DFT results

We ran r2SCAN+rVV10 on RbPbCuBr4 in P21/m and found that its band centre from the valence band top (filled shells, Cu 3d) is -0.76 eV, its electrons per atom (filled shells, Br 4p) is 5.5 and its band centre from the valence band top (filled shells, Br 4p) is -3.08 eV.
When Cs2CeBi2S6 in C2/m is calculated with r2SCAN+rVV10, the band centre from the valence band top (filled shells, Bi 6s) is -9.55 eV, the electrons per atom (filled shells, Bi 6p) is 2.1, the electrons per atom (filled shells, S 3p) is 4.7 and the band centre from the valence band top (filled shells, S 3p) is -1.70 eV.
When Ga2Te2ICl in Cm is calculated with r2SCAN+rVV10, the band centre from the valence band top (filled shells, Te 5p) is -2.19 eV, the electrons per atom (filled shells, I 5p) is 5.2, the band centre from the valence band top (filled shells, I 5p) is -1.68 eV, the electrons per atom (filled shells, Cl 3p) is 5.4 and the band centre from the valence band top (filled shells, Cl 3p) is -2.87 eV.
When Rb3CeBr6 in P21/c is calculated with r2SCAN+U, the band centre from the valence band top (filled shells, Br 4p) is -2.21 eV.